## C₂₆H₂₈CoN₄O₁₂ [P1̄]
r2SCAN+rVV10 results
C24: 8.4 GPa
C25: -4.7 GPa
C26: -0.7 GPa
C34: 14.9 GPa
C35: 4.5 GPa
C36: -1.3 GPa